Computed values

* NiSeO (P213): r2SCAN calculated bandgap 0.00 eV
* ordered Mg₀.₈Cd₀.₂S (R3m, #160): HSE06 calculated bandgap 3.35 eV
* In₂MgY₃ (P4/mmm, #123): r2SCAN modulus of rigidity 30.1 GPa, Young's modulus 76.8 GPa, Poisson coefficient 0.27, ρ_calc 5.40 g/cm³, B 56.6 GPa, universal anisotropic index 3.0
* PdNi₃Co₂ (R3̄m, #166): r2SCAN + SOC orbital moment per Ni atom (M ∥ c) 0.052 Bohr magnetons, orbital moment μ_L of Ni for spins parallel to the a axis 0.048 Bohr magnetons
* CrLuO₂ (P2/c, #13): r2SCAN+U n(Lu 5d) per atom summed over filled states 1.3, occupied Lu 5d band centre relative to the VBM -4.90 eV, n(Lu 4f) per atom summed over filled states 14, occupied Lu 4f band centre relative to the VBM -3.78 eV, n(Cr 3d) per atom summed over filled states 4.7, occupied Cr 3d band centre relative to the VBM -1.37 eV
* IrSrGe (P4/nmm, #129), recoil-free γ-ray resonance absorption by iridium-193: r2SCAN+rVV10 Ir Mössbauer isomer shift with respect to iridium metal -0.53 mm/s
* Cu(111)–Y₂Si₂O₇(110) interface: r2SCAN+rVV10 metal–substrate distance 2.10 Å
* NS2 (P42nm): optB86b-vdW calculated minimum vertical band gap 1.554 eV
* Zn₅Ag₂Ba (Immm, #71): r2SCAN n(Ba 5p) per atom summed over filled states 6.0, mean energy of the filled barium 5p states measured from the Fermi level -13.50 eV, n(Ag 4d) per atom summed over filled states 9.9, mean energy of the filled silver 4d states measured from the Fermi level -5.20 eV, n(Zn 3d) per atom summed over filled states 10, mean energy of the filled zinc 3d states measured from the Fermi level -7.41 eV
* Cu₃Pt₄Si (I4/mmm, #139): r2SCAN plasma frequency ω_p 6.15 eV, rms Fermi velocity ⟨v_F²⟩^(1/2) 7.74 ×10⁵ m/s, figure of merit ρ_0λ 10.5 ×10⁻¹⁶ Ω m², lowest plasma frequency ω_p 5.53 eV, maximum plasma frequency 7.23 eV, ρλ along the most favorable axis 7.84 ×10⁻¹⁶ Ω m²
* Ta5VMo4 (P4/mmm): r2SCAN d ln M/d ln V 4.87, B 209 GPa
* thiospinel Cr₄FeCuS₈: r2SCAN electron DOS effective mass 2.7 m0, effective DOS N_c (T = 300 K) 1.1e+20 cm⁻³, ΔE to next CB (same spin) 0.00 eV, ΔE from CBM to opposite-spin CBM 0.66 eV, hole eff. mass 0.67 m0, hole DOS mass m_dh 1.1 m0
* Ga₂PdY (Cmcm, #63): r2SCAN average Bader volume of Y 15.4 Å³, average Bader volume of Pd 21.7 Å³, average Bader volume of Ga 18.1 Å³
* ZnO(0001) covered by NbSi₂: r2SCAN interfacial energy -0.24 J/m²
* V₂Sr₂OF₁₀ (Cmce, #64): r2SCAN+U zz component of the O electric-field-gradient tensor in its principal axis system -3.30 ×10²¹ V/m², (V_xx − V_yy)/V_zz at the O site 0.13, abs(C_Q) for O 2.04 MHz, highest ν_NQR(O) 0.611 MHz
* Al₇Cu₁₆Yb₆ (Fm3̄m, #225): r2SCAN magnetization 0.010 T, spin polarization of the density of states at the Fermi level 3 %
* CaLaPd5As2 (P4/mmm): r2SCAN n(La 5d) per atom summed over filled states 2.0, mean energy of the filled lanthanum 5d states measured from the Fermi level -3.11 eV, n(La 4f) per atom summed over filled states 0.2, mean energy of the filled lanthanum 4f states measured from the Fermi level -2.48 eV, n(Pd 4d) per atom summed over filled states 9.4, mean energy of the filled palladium 4d states measured from the Fermi level -3.06 eV
* BaTeF₆ (Fdd2, #43), p-type carriers: r2SCAN + SOC (remark: The holes are so heavy that they may hop rather than move in bands, which the calculation assumes) peak relaxation-time-normalized power factor at room temperature 5.7 ×10¹⁰ W/(m K² s), peak relaxation-time-normalized power factor at 600 K 5.3 ×10¹⁰ W/(m K² s), peak relaxation-time-normalized power factor at 900 K 4.8 ×10¹⁰ W/(m K² s)
* CsV3[BP2O8(OH)2]2·2H2O (C2/m): HSE06 calculated minimum direct band gap 2.97 eV
* MnPd6Sb2 (C2/m): r2SCAN total magnetic moment per atom 0.00 μB/atom
* alpha-quartz silicon(IV) oxide, interstitial F atom next to Mg substituting for Si (Fᵢ–Mg_Si): HSE06 (remark: Mg_Si–F_i can rearrange into a lower defect; F_i can rearrange into a lower defect) pairing energy ((Mg_Si–Fᵢ)²⁻ from Mg_Si⁻ + Fᵢ⁻, energy cost of separating the pair) 0.37 eV
* h-terbium indate: r2SCAN static relative permittivity 12.6
* tetragonal TiSb₂(110)/orthorhombic CaAg(010) interface: r2SCAN+rVV10 work per unit area to separate the interface into two free surfaces 1.63 J/m², minimum distance across the interface d_min 2.96 Å, contact potential difference Φ(film) − Φ(substrate) 2.12 eV
* HoAsO4 (I41/amd): HSE06 high-frequency dielectric constant 3.22, n 1.79, linear birefringence 0.111, reflectivity below the band gap 0.081, electronic polarisability 7.85 Å³ per formula unit